At the SCAN+rVV10 level, KTaO3 (Pm-3m) shows a volume of the conventional unit cell of 62.97 Å³, a number of atoms in the cell of 5 and a volume per atom of 12.59 Å³.
At the PET-OMat-S (machine-learned potential) level, CoPtNi2Si4 (I4mm, No. 107) shows a volume of the conventional unit cell (16 atoms) of 197.7 Å³.